Computed values

Ga4Ge3SiO8N4 (P2, no. 3); r2SCAN; average volume per atom 10 Å^3/atom
EuIrPb (P4/nmm, no. 129), at 4 GPa; PBEsol; average volume per atom 23 Å^3/atom